Ba7LaRh3 in R3m; r2SCAN+rVV10; elastic constant (C11) 31.1 GPa; elastic constant (C12) 11.4 GPa; elastic constant (C13) 7.0 GPa; elastic constant (C33) 17.2 GPa; elastic constant (C44) 5.0 GPa; elastic constant (C14) 2.5 GPa
samarium(III) phosphate (SmPO4) in P6422; r2SCAN; elastic constant (C11) 184 GPa; elastic constant (C12) 65.3 GPa; elastic constant (C13) 62.8 GPa; elastic constant (C33) 259 GPa; elastic constant (C44) 47.3 GPa
C6H8Ag2N4O6S in P-1; r2SCAN+rVV10; elastic constant (C45) -1.1 GPa; elastic constant (C46) -0.8 GPa; elastic constant (C56) 3.9 GPa
TiIrSn in Cm; r2SCAN; elastic constant (C11) 283 GPa; elastic constant (C12) 116 GPa; elastic constant (C13) 114 GPa; elastic constant (C22) 286 GPa; elastic constant (C23) 88.0 GPa; elastic constant (C33) 220 GPa
PtCrTe4 in P2/m; r2SCAN+rVV10; elastic constant (C46) 9.5 GPa
KHTeOF4 in P21; r2SCAN; elastic constant (C11) 44.2 GPa; elastic constant (C12) 14.2 GPa; elastic constant (C13) 15.6 GPa; elastic constant (C22) 30.9 GPa; elastic constant (C23) 11.3 GPa; elastic constant (C33) 34.0 GPa
C6H14O2S2 in P-1; r2SCAN+rVV10; elastic constant (C24) 10.6 GPa; elastic constant (C25) 0.4 GPa; elastic constant (C26) 3.2 GPa; elastic constant (C34) 5.6 GPa; elastic constant (C35) -0.4 GPa; elastic constant (C36) -0.8 GPa
Y4RhSeS2 in P2/m; r2SCAN; elastic constant (C44) 61.1 GPa; elastic constant (C55) 37.3 GPa; elastic constant (C66) 48.0 GPa; elastic constant (C15) -6.1 GPa; elastic constant (C25) 15.6 GPa; elastic constant (C35) -1.6 GPa
Rb4GeO4 in P21/c; r2SCAN; elastic constant (C44) 7.9 GPa; elastic constant (C55) 15.7 GPa; elastic constant (C66) 6.6 GPa; elastic constant (C15) -1.5 GPa; elastic constant (C25) -0.7 GPa; elastic constant (C35) -1.9 GPa
MgFe2O4 in Fd-3m; r2SCAN+U; elastic constant (C11) 238 GPa; elastic constant (C12) 142 GPa; elastic constant (C44) 98.9 GPa
Bi2ScRhO6 in P21/c; r2SCAN; elastic constant (C11) 253 GPa; elastic constant (C12) 156 GPa; elastic constant (C13) 115 GPa; elastic constant (C22) 264 GPa; elastic constant (C23) 124 GPa; elastic constant (C33) 294 GPa
rubidium hydrogen sulphate (RbHSO4) in P21/c; r2SCAN; elastic constant (C11) 43.4 GPa; elastic constant (C12) 15.2 GPa; elastic constant (C13) 11.8 GPa; elastic constant (C22) 36.6 GPa; elastic constant (C23) 19.7 GPa; elastic constant (C33) 29.0 GPa
C14H16N2O6Zn in P-1; r2SCAN+rVV10; elastic constant (C11) 35.0 GPa; elastic constant (C12) 12.6 GPa; elastic constant (C13) 14.6 GPa; elastic constant (C22) 19.9 GPa; elastic constant (C23) 10.4 GPa; elastic constant (C33) 24.4 GPa
Yb3Pd2Ga9 in Immm; r2SCAN; elastic constant (C44) 67.3 GPa; elastic constant (C55) 58.3 GPa; elastic constant (C66) 64.3 GPa
RhAsS4 in C2/m; r2SCAN+rVV10; elastic constant (C11) 35.2 GPa; elastic constant (C12) 14.5 GPa; elastic constant (C13) 18.9 GPa; elastic constant (C22) 171 GPa; elastic constant (C23) 48.3 GPa; elastic constant (C33) 200 GPa
ScIrGa in Pnma; r2SCAN; elastic constant (C44) 55.5 GPa; elastic constant (C55) 31.8 GPa; elastic constant (C66) 18.9 GPa